Calculated properties

AgSbS2 in P21/m by r2SCAN+rVV10 → energy above hull 45 meV/atom, cohesive energy 3.24 eV/atom, density 5.42 g/cm³, formation energy with spin-orbit coupling -0.208 eV/atom [measured: AgSbS2 (miargyrite, C2/c): density = 5.29 g/cm³ (calculated from X-ray cell); AgSbS2 (phase not stated): formation enthalpy = -103 kJ/mol (298 K, EMF)]
Li2SeBr6 in No. 162 by r2SCAN+rVV10 → energy above hull 5 meV/atom, cohesive energy 2.51 eV/atom, density 4.05 g/cm³
C6H4HgN4S2 in No. 15 by r2SCAN+rVV10 → energy above hull 305 meV/atom, cohesive energy 4.67 eV/atom, density 2.93 g/cm³, formation energy with spin-orbit coupling 0.140 eV/atom
V2Zn2O7 in No. 2 by r²SCAN → energy above hull 13 meV/atom, cohesive energy 5.16 eV/atom, density 4.22 g/cm³
Ge3Si2O25P6 in No. 163 by r²SCAN → energy above hull 0.0 meV/atom, cohesive energy 5.45 eV/atom, density 3.14 g/cm³
PbBaCs2Sb2 in No. 26 by r2SCAN+rVV10 → energy above hull 0.0 meV/atom, cohesive energy 2.85 eV/atom, density 5.58 g/cm³, formation energy with spin-orbit coupling -0.766 eV/atom
YRbGeS4 in No. 11 by r2SCAN+rVV10 → energy above hull 0.0 meV/atom, cohesive energy 4.55 eV/atom, density 3.46 g/cm³
Pu3NaCs2O12 in No. 166 by r²SCAN → energy above hull 28 meV/atom, cohesive energy 4.95 eV/atom, density 6.15 g/cm³, formation energy with spin-orbit coupling -2.467 eV/atom
Sn2AgNaCl6 in No. 146 by r2SCAN+rVV10 → energy above hull 39 meV/atom, cohesive energy 3.17 eV/atom, density 3.49 g/cm³, formation energy with spin-orbit coupling -1.253 eV/atom
Sn2PuCsBr8 in No. 2 by r2SCAN+rVV10 → energy above hull 82 meV/atom, cohesive energy 3.29 eV/atom, density 4.72 g/cm³, formation energy with spin-orbit coupling -1.337 eV/atom
MnGeF6 in No. 225 by r2SCAN+U → energy above hull 17 meV/atom, density 3.38 g/cm³
AuRbCsI in No. 160 by r2SCAN+rVV10 → energy above hull 98 meV/atom, cohesive energy 2.65 eV/atom, density 4.76 g/cm³, formation energy with spin-orbit coupling -0.894 eV/atom
Co9Li3O16 in No. 1 by r2SCAN+U → energy above hull 18 meV/atom, density 5.23 g/cm³
Pb2TiO9As2 in No. 14 by r²SCAN → energy above hull 0.0 meV/atom, cohesive energy 4.82 eV/atom, density 6.62 g/cm³, formation energy with spin-orbit coupling -1.792 eV/atom
Mn6Mg4TlO15 in No. 155 by r2SCAN+U → energy above hull 0.0 meV/atom, density 5.06 g/cm³, formation energy with spin-orbit coupling -2.261 eV/atom
NbNa2OF5 in No. 8 by r²SCAN → energy above hull 15 meV/atom, cohesive energy 4.95 eV/atom, density 3.43 g/cm³
Ga2NaBr3 in No. 139 by r2SCAN+rVV10 → energy above hull 147 meV/atom, cohesive energy 2.84 eV/atom, density 3.89 g/cm³
MnKClF2 in No. 123 by r2SCAN+U → energy above hull 65 meV/atom, density 3.04 g/cm³
C32H28F6N8O4Zn in No. 2 by r2SCAN+rVV10 → energy above hull 280 meV/atom, cohesive energy 4.99 eV/atom, density 1.67 g/cm³
In3Rb2 in No. 139 by r²SCAN → energy above hull 0.0 meV/atom, cohesive energy 2.01 eV/atom, density 4.49 g/cm³
Zn3Ga2(SeO3)6 in P21/c by r²SCAN → energy above hull 0.0 meV/atom, cohesive energy 3.86 eV/atom, density 4.67 g/cm³
Ca2SrP2 in No. 164 by r2SCAN+rVV10 → energy above hull 0.0 meV/atom, cohesive energy 4.04 eV/atom, density 2.69 g/cm³
UCs2F8 in No. 44 by r²SCAN → energy above hull 0.0 meV/atom, cohesive energy 4.68 eV/atom, density 4.95 g/cm³, formation energy with spin-orbit coupling -3.447 eV/atom
Na2MgZn2Se4 in C2/m by r²SCAN → energy above hull 46 meV/atom, cohesive energy 2.98 eV/atom, density 4.20 g/cm³
ThSrNa2Te4 in No. 10 by r2SCAN+rVV10 → energy above hull 21 meV/atom, cohesive energy 4.08 eV/atom, density 5.35 g/cm³, formation energy with spin-orbit coupling -1.500 eV/atom
SnSrSe3 in No. 62 by r2SCAN+rVV10 → energy above hull 2 meV/atom, cohesive energy 3.92 eV/atom, density 5.70 g/cm³, formation energy with spin-orbit coupling -1.216 eV/atom
Mn2LuO5 in No. 55 by r2SCAN+U → energy above hull 0.0 meV/atom, density 7.10 g/cm³ [measured: density = 7.05 g/cm³ (X-ray)]
Na2NiGaO4 in P2/m by r2SCAN+U → energy above hull 21 meV/atom, density 4.92 g/cm³
Lu6Si4O17 in No. 13 by r²SCAN → energy above hull 2 meV/atom, cohesive energy 7.01 eV/atom, density 6.94 g/cm³
TbBaNaCl6 in No. 163 by r2SCAN+rVV10 (remark: 4f levels left out) → energy above hull 59 meV/atom, density 3.22 g/cm³
Tl5Ag3P4S12 in No. 15 by r2SCAN+rVV10 → energy above hull 0.0 meV/atom, cohesive energy 3.44 eV/atom, density 5.37 g/cm³, formation energy with spin-orbit coupling -0.387 eV/atom
Cu2BiO4 in No. 70 by r²SCAN → energy above hull 107 meV/atom, cohesive energy 3.89 eV/atom, density 7.61 g/cm³, formation energy with spin-orbit coupling -0.760 eV/atom